Computed values

formula & space group & case & method & remark & result & expt. \\
\hline
Rb₄KH₅ & R3̄m, no. 166 & -2% (0001) biaxial strain & r²SCAN & - & unit-cell edge length a 4.111 angstrom; c-axis lattice parameter 52.13 angstrom; mass per unit volume 2.521 g/cc; average nearest-neighbor distance 2.931 angstrom; shortest K–neighbor distance in the first coordination shell 2.864 angstrom; longest K bond length in the first coordination shell 2.864 angstrom & - \\
AgHg2GaTe4 & I-4 & - & GGA-PBEsol & - & formation enthalpy -0.18 eV per atom & - \\
rhombohedral pyrochlore La₃Zn₂Sb₃O₁₄ & - & n-type carriers & r2SCAN + SOC & - & Seebeck coefficient (1e+18 cm⁻³ doping, 900 K) -515 μV/K; Seebeck coefficient (1e+19 cm⁻³ doping, 900 K) -319 μV/K; Seebeck coefficient (1e+20 cm⁻³ doping, 900 K) -142 μV/K & - \\
Bi₂NiO₅ & P1̄, no. 2 & - & r2SCAN+U+rVV10 & - & mean atomic volume 12.7 Å^3/atom & - \\
MoCrRh6 & P4/mmm & - & r²SCAN & - & bare plasma frequency ω_pl 5.72 eV; r.m.s. Fermi speed 4.55 ×10⁵ m/s; product of electrical resistivity ρ and carrier mean free path λ 7.49 ×10⁻¹⁶ Ω m²; ω_p,min 5.46 eV; ħω_p (max) 5.84 eV; ρλ along the most favorable axis 7.35 ×10⁻¹⁶ Ω m² & - \\
WSb₃(PO₄)₆ & R3, no. 146 & - & r2SCAN+U & - & number of 3p electrons per phosphorus atom in filled states 1.0; phosphorus 3p band centre (filled states only, valence band top at zero) -7.13 eV; number of 2p electrons per oxygen atom in filled states 4.9; oxygen 2p band centre (filled states only, valence band top at zero) -4.96 eV & - \\
BaMgGa₂Al₂ & P3̄m1, no. 164 & - & r²SCAN & - & ε″ (interband, 3 eV) 11; ε″ (interband, 5 eV) 5.5 & - \\
BaAu₂S₂ & I4₁/amd, no. 141 & n-type carriers & r2SCAN + SOC & - & maximum power factor per unit relaxation time (PF/τ) at 300 K 6.8 ×10¹⁰ W/(m K² s); maximum power factor per unit relaxation time (PF/τ) at 600 K 20 ×10¹⁰ W/(m K² s); maximum power factor per unit relaxation time (PF/τ) at 900 K 39 ×10¹⁰ W/(m K² s) & - \\
Ti₃Mn₂Ga₃ & P6̄2m, no. 189 & - & r²SCAN & - & optical absorption per unit volume of a small spherical particle in water between 400 and 700 nm 14 μm²/μm³; optical absorption per unit volume of a small spherical particle in water between 700 and 1350 nm 4.0 μm²/μm³ & - \\
CuAl₂Si₂As₅ & C2, no. 5 & - & r²SCAN & - & high-frequency dielectric constant ε_∞ (r2SCAN) 11.55 & - \\
K7(O2)6Cl & R-3 & - & HSE & - & calculated E_g^dir 2.36 eV & - \\
YNiRh & P6̄m2, no. 187 & - & HISS & - & Debye temperature from elastic wave velocities 289.7 K & - \\
SrLaON & P4/mmm, no. 123 & - & r²SCAN & - & elastic stiffness C11 209 GPa; elastic stiffness C12 75.9 GPa; elastic stiffness C13 61.8 GPa; elastic stiffness C33 194 GPa; elastic stiffness C44 64.6 GPa; elastic stiffness C66 65.1 GPa & - \\
iridium (111) [Fm3̄m] on a niobium arsenide (001) [I4₁md] substrate, fit 3 & - & - & r2SCAN+rVV10 & - & closest atomic contact across the interface 2.56 angstrom & - \\
In₂NiAu₃Sn₃ & P3m1, no. 156 & - & HSE & - & electronic DOS in a window of about ±0.2 eV centered on the Fermi energy 0.353 states/eV per atom & - \\
K₂Ag₃Br₈ & C2/m, no. 12 & - & HSE & - & magnitude of the largest Ag magnetic moment within atomic spheres 0.25 Bohr magnetons; magnitude of the largest Br magnetic moment within atomic spheres 0.20 Bohr magnetons & - \\
CsRbCa2Bi2 & P4mm & - & DD-r2SCANH & - & calculated VBM–CBM gap 2.06 eV & - \\
Sr2Pb7O16 & R-3 & - & r²SCAN & - & hole effective mass in the ab plane 2.5 m_0; hole eff. mass (c direction) 2.9 m_0 & - \\
niobium monoboride (111) [Cmcm] on a lithium tantalate (112̄0) [R3c] substrate & - & - & r2SCAN+rVV10 & this method failed a lab check: work of separation & work of separation 2.23 J/m² & - \\
Li₃BiS₃ & R3̄, no. 148 & - & r²SCAN & - & conduction-band density-of-states effective mass 4.4 m_0; N_C (300 K) 2.3e+20 cm^-3; energy offset of the second conduction band from the first 0.09 eV; effective mass of a hole (m*_h) 1.3 m_0; density of states effective mass of holes 1.2 m_0; N_V (300 K) 3.4e+19 cm^-3 & - \\
bismuth diselenide (BiSe₂) & C2/m, no. 12 & - & HSE & - & calculated E_g^dir 1.30 eV; calculated band gap in the presence of spin-orbit coupling 0.70 eV; calculated lowest direct bandgap including spin-orbit interaction 0.90 eV & - \\
Gd₂TiO₅ & Pnma, no. 62 & - & r²SCAN & - & total magnetic moment per atom 0.44 μB per atom & - \\
As2O5 & P41212 & - & r²SCAN & - & formation enthalpy -1.21 eV per atom & As2O5 (orthorhombic, P212121): formation enthalpy -924.9 kJ/mol (298.15 K) \\
CeMnCl₆ & C2/m, no. 12 & - & r2SCAN+U+rVV10 & - & energy above the ground-state hull 43 meV atom⁻¹; mass per unit volume 3.18 g/cc & - \\